| formula | symmetry | observed | method | result |
|---|---|---|---|---|
| orthorhombic ScOsP | Ima2, No. 46 | - | r2SCAN | modulus of rigidity 114 GPa; E 289 GPa |
| tetragonal Sc5Rh4Ag | P4/mmm, No. 123 | - | r2SCAN | modulus of rigidity 55.1 GPa; E 145 GPa; Poisson ratio (ν) 0.31; mass per unit volume 7.17 g/cm^3; K 130 GPa; universal anisotropic index 0.09 |
| monoclinic BaSi(PO4)2 | C2/m, No. 12 | - | r2SCAN | modulus of rigidity 62 GPa; E 150 GPa |
| orthorhombic CaVO3 | Pnma, No. 62 | density = 4.291 g/cm³ (perovskite type, X-ray cell volume) | r2SCAN+U | modulus of rigidity 100 GPa; E 255 GPa; Poisson ratio (ν) 0.27; mass per unit volume 4.29 g/cm^3; K 185 GPa; universal anisotropic index 0.12 |